- hexagonal zinc sulfide, temperature: 900, doping: 20: a constant relaxation time in r2SCAN S (n-type, 10²⁰ cm⁻³, 900 K, constant τ) -88 μV/K, CRTA Seebeck coefficient α at a p-type carrier density of 10²⁰ cm⁻³ and 900 K 340 μV/K